DFT results

HSE06 run on PbHfF6 (P-31c) finished: magnetic moment = 0.00 μB per atom
HSEsol run on Cu₂RbBr₃ (Cmcm) finished: magnetic moment = 0.00 μB per atom
r²SCAN run on Ni₂CaGeSi (I4mm) finished: magnetic moment = 0.00 μB per atom
r²SCAN run on MgCu2 (Fd-3m) finished: magnetic moment = 0.00 μB per atom
r2SCAN+rVV10 run on Y₂C₁₂Te₃ (P-3) finished: magnetic moment = 0.00 μB per atom
r2SCAN+rVV10 run on caesium silver bismuth chloride (Cs₂AgBiCl₆) (P-3m1) finished: magnetic moment = 0.00 μB per atom
r²SCAN run on K₄P₂S₆ (C2/m) finished: magnetic moment = 0.00 μB per atom
r²SCAN run on In₂Tl₁₃Nb₂S₃ (P-6m2) finished: magnetic moment = 0.00 μB per atom
r2SCAN+D4 run on CS₃Cl₄ (P-1) finished: magnetic moment = 0.00 μB per atom
PBEsol run on MgPr₂O₄ (Cmce) (remark: 4f moments left out) finished: magnetic moment = 0.00 μB per atom
rev-vdW-DF2 run on zabuyelite (Li2CO3) (C2/c) finished: magnetic moment = 0.00 μB per atom
r2SCAN+rVV10 run on AgSbCl (P-3m1) finished: magnetic moment = 0.00 μB per atom
r²SCAN run on Nb₅LaK₂O₁₅ (P4/mbm) finished: magnetic moment = 0.00 μB per atom
r2SCAN+rVV10 run on CsNaAg2Te2 (P-3m1) finished: magnetic moment = 0.00 μB per atom
r²SCAN run on RbBaCO₃F (P-6m2) finished: magnetic moment = 0.00 μB per atom
r2SCAN+rVV10 run on AgK₂Sb (P6₃/mmc) finished: magnetic moment = 0.00 μB per atom
r²SCAN run on YGdB₄C₄ (I422) finished: magnetic moment = 0.71 μB per atom
r2SCAN+rVV10 run on K₂SbBr₆ (P2₁/c) finished: magnetic moment = 0.00 μB per atom
r²SCAN run on CuPbSeF (P4/nmm) finished: magnetic moment = 0.00 μB per atom
r²SCAN run on ThCaN₂ (R-3m) finished: magnetic moment = 0.00 μB per atom
r2SCAN+rVV10 run on NaLiBe2F6 (C2/c) finished: magnetic moment = 0.00 μB per atom
r²SCAN run on ScLuLi₂O₄ (I-4m2) finished: magnetic moment = 0.00 μB per atom
r2SCAN+U run on FeMoO₄·H₂O (C2/c) finished: magnetic moment = 0.00 μB per atom
PBEsol run on GaBiO₃ (R3c) finished: magnetic moment = 0.00 μB per atom
r2SCANh run on SrGeS2 (P21/c) finished: magnetic moment = 0.00 μB per atom
r²SCAN run on In₄Au₄K (I422) finished: magnetic moment = 0.00 μB per atom
r2SCAN+rVV10 run on Cd₂PI (I-42d) finished: magnetic moment = 0.00 μB per atom
r2SCAN+U run on LiMnCrO4 (Imma) finished: magnetic moment = 0.00 μB per atom
vdW-DF3-opt2 run on LiNH₃I (Cmc2₁) finished: magnetic moment = 0.00 μB per atom
r²SCAN run on CrO2 (Pnma) finished: magnetic moment = 0.67 μB per atom; vs observed: CrO2 (P42/mnm): saturation moment per atom 0.677 μB (0 K)
r²SCAN run on AlZr₄Si (P4/mcc) finished: magnetic moment = 0.00 μB per atom
r²SCAN run on FeMn₂H₂ (I4/mmm) finished: magnetic moment = 0.00 μB per atom